1. Ag1 Co1 Ga1 S1 Se2 (P1): PBEsol (remark: not the ground state) volume of the unit cell 254.5 Å³, number of atoms in the cell 12